DFT results

| formula | symmetry | functional | bulk-to-shear modulus ratio | longitudinal elastic wave velocity (v_l) [km s⁻¹] | S-wave velocity V_S [km s⁻¹] | average acoustic velocity [km s⁻¹] | characteristic Debye temperature Θ [K] | minimum lattice thermal conductivity [W/(m K)] |
|---|---|---|---|---|---|---|---|---|
| K3SiS3 | #12 | r2SCAN+rVV10 | 1.66 | 4.73 | 2.73 | 3.03 | 302 | 0.63 |